Ca2NI (P63/mmc), (10-10) surface, top layer I (out of Ca2I), then 2 Ca (out of Ca2I) and 2 N, from the bulk band edges | r²SCAN | surface ionization energy: 5.54 eV
AgIn3As2S2 (P-4m2), (1 1 4) surface, top layer AgIn3As2S2, then AgIn3As2S2, from the bulk band edges | r²SCAN+rVV10 | surface ionization energy: 5.31 eV
Ca2In2S5, free-standing 2D crystal, bilayer, parallel stacking, S over S | rVV10 | ionization energy: 5.78 eV
NpCl4 (neptunium(IV) chloride) (I41/amd), (1 0 0) surface, top layer Cl, then NpCl2, from the bulk band edges | r²SCAN+rVV10 | surface ionization energy: 7.71 eV
Ba4Ta2O9 (P63/m), (10-10) surface, ending in 2 Ba (out of Ba2Ta2) over 2 O, O, O, 2 Ta (out of Ba2Ta2) and 2 O, from the bulk band edges | HSE06 | surface ionization energy: 4.82 eV
RbMgCl3 (P63/mmc), (10-10) surface, ending in 2 Cl over RbMg2Cl, from the bulk band edges | HSE06 | surface ionization energy: 7.85 eV
LiSr2ReN4 (P21/m), (0 0 1) surface, top layer Sr, then N, from the bulk band edges | HSE06 | surface ionization energy: 3.59 eV
Lu2Te3 (lutetium sesquitelluride) (R-3), (11-20) surface, 3.7 Å slab | HSE06 | surface ionization energy: 5.38 eV
MoGeSi (P4/nmm), (1 0 0) surface, 3.4 Å slab | r²SCAN+SOC | surface ionization energy: 4.15 eV
olivine Mn2GeS4, (1 0 0) surface, top layer Mn, then 2 S, from the bulk band edges | HSE06 | surface ionization energy: 6.61 eV
MgCdSn2P4 (I-4), (1 0 1) surface, top layer a half-occupied layer of P, then Mg, from the bulk band edges | r²SCAN+rVV10 | surface ionization energy: 4.87 eV
orthorhombic bismuth chromite, (1 0 0) surface, top layer 2 O, then Bi, from the bulk band edges | r²SCAN+U | surface ionization energy: 5.24 eV
NbS4 (C2/c), (0 1 0) surface, top layer S, then 2 S, from the bulk band edges | HSE06 | surface ionization energy: 4.93 eV
LuGa(BO3)2 (R-3), (10-14) surface | r²SCAN | surface ionization energy: 7.04 eV
MgCrF6 (P312), (11-20) surface, 7.2 Å film | HSE06 (remark: doubtful: this k-mesh is coarse for a metal) | surface ionization energy: 9.43 eV
MgCd2Se3 (Imm2), (100) surface, ending in MgCd2Se3 over MgCd2Se3, from the bulk band edges | r²SCAN+rVV10 | surface ionization energy: 6.20 eV